DFT results

The (112) surface of Ca6Au5 (Immm) was studied in r2SCAN, where its work function equals 2.82 eV. Within DD-RSH-CAM, a chromium interstitial in C-type scandium oxide (remark: further charges may be stable) is found to have a donor level (0/+1) above E_v of 6.53 eV and a donor level (0/+1) below E_c of 0.76 eV. MoSBr (F-43m) was studied in r2SCAN (remark: signs depend on the cell's orientation), where its frequency-doubling coefficient d14 equals 31.3 pm/V. Cs2Li2PuO6 (R-3m) was studied in r2SCAN shifted to the HSE06 gap + SOC, where its computed optical absorption onset relative to E_g equals 0.09 eV, its lowest photon energy with direct absorption coefficient α_dir ≥ 10 μm⁻¹ equals 3.97 eV, its absorption coefficient at 589 nm from direct transitions equals 0.00 per μm and its theoretical maximum power conversion efficiency of a 0.5 μm thick solar cell from direct absorption equals 14.3 %. WNi₇ intermetallic (Fm3̄m) (+2.4% strain along [111], no Poisson relaxation) was studied in PBEsol, where its mean NN distance equals 2.495 Å, its smallest first-neighbour distance of tungsten equals 2.495 Å and its largest W–ligand distance in the first coordination shell equals 2.535 Å. Within r2SCAN, tantalum disilicide (TaSi₂) (I4/mmm) is found to have an elastic constant C11 of 289 GPa, an elastic constant C12 of 148 GPa, an elastic constant C13 of 106 GPa, an elastic constant C33 of 449 GPa, an elastic constant C44 of 204 GPa and an elastic constant C66 of 206 GPa. Within HSE06, Ba₄Fe₃MoO₁₂ (barium iron molybdenum oxide) (P4/mmm) is found to have a magnitude of the largest Fe magnetic moment within atomic spheres of 4.05 μB and a magnitude of the largest O magnetic moment within atomic spheres of 0.12 μB. Within PET-OMAD-S (machine-learned potential), Ge3Al5 (Cmmm) is found to have a lowest zone-center optical phonon frequency (negative if imaginary) of 26.68 cm^-1. chalcopyrite silver aluminum telluride was studied in BEEF-vdW, where its bulk modulus B_0 equals 39 GPa. B₂GaNP₂ (P3m1) was studied in r2SCAN, where its computed E_g^dir equals 1.277 eV. Within r2SCAN+U, BaCrAsO6 (P312) is found to have a hole effective mass in the ab plane of 4.7 mₑ and a hole effective mass along [001] of 6.9 mₑ. AgNb2F12 (P-1) was studied in r2SCAN+rVV10, where its computed E_g^dir equals 1.34 eV. PdPtCu2 (P4/mmm) was studied in r2SCAN, where its EFG tensor eigenvalue V_zz for Pd equals 0.52 ×10²¹ V/m², its EFG asymmetry parameter η at the Pd site equals 0.00, its absolute value of eQV_zz/h at the palladium nucleus equals 8.29 MHz, its position of the highest-frequency peak in the palladium NQR spectrum equals 2.49 MHz, its EFG tensor eigenvalue V_zz for Cu equals -0.04 ×10²¹ V/m² and its EFG asymmetry parameter η at the Cu site equals 0.00. Within r2SCAN+rVV10, Cs₃Y₂USe₆ (cesium yttrium uranium selenide) (C2/m) is found to have a magnetic moment of 0.00 μ_B/atom. Co₂PtNi intermetallic (I4/mmm) was studied in r2SCAN, where its a-axis length equals 3.592 Å, its lattice parameter c equals 7.464 Å, its ρ equals 12.81 g/cm3, its mean NN distance equals 2.540 Å, its smallest first-neighbour distance of nickel equals 2.540 Å and its largest Ni–ligand distance in the first coordination shell equals 2.590 Å. Within r2SCAN, ScHf₃Zn₄ intermetallic (Pmmm) is found to have an Im ε_inter at ħω = 3 eV of 13 and an Im ε_inter at ħω = 5 eV of 7.2. A defect pair of aluminum at the germanium position and nitrogen at the oxygen position in rutile germanium dioxide was studied in HSE06, where its E_b for (Al_Ge–N_O)⁻¹ from Al_Ge⁻¹ + N_O⁰ (positive means attraction) equals -0.20 eV and its E_b for (Al_Ge–N_O)⁻² from Al_Ge⁻¹ + N_O⁻¹ (positive means attraction) equals -1.00 eV. Within r2SCAN, TaIr₄Al₃ intermetallic (P4/mmm) is found to have an unscreened free-carrier plasma energy ħω_p of 5.74 eV, a solar absorptivity of the opaque material of 47 %, a luminous transmittance of a 10 nm thick film of 25 %, a width of the energy range where the principal components of Re ε differ in sign of 0.00 eV and an avg. Im ε_inter for λ from 800 to 2500 nm of 12. Within HSE06, O₆PuRbSb (Imma) is found to have a computed band-gap energy of 2.37 eV. Within r2SCAN, BaLa₂PtO₅ (barium lanthanum platinum oxide) (P4/mbm) (600 K) is found to have a 50% quantile of the κ_L-weighted phonon frequency distribution of 61 cm^-1 and a 90% quantile of the κ_L-weighted phonon frequency distribution of 365 cm^-1. Within r2SCAN, TaCoAl intermetallic (P6̄2m) is found to have a Curie temperature of 324 K, a mean-field estimate of the ordering temperature of 439 K, a θ_CW of 365 K and a spin wave (SW) bandwidth W_SW of 513 meV. The (001) surface of Sr2ScNbO6 (P21/c) (ending in Sr2O2 over 2 O, from the bulk band edges) was studied in HSE06, where its E_vac − E_VBM equals 5.00 eV. Cs₂CePu₂Se₆ (cesium cerium plutonium selenide) (C2/m) was studied in HSE06, where its computed E_g^dir equals 1.27 eV. Within HSE06 + SOC, Bi2PdO4 (P4/ncc) is found to have an intrinsic σ/τ at 900 K of 0.0025 ×10¹⁸ per Ω m s.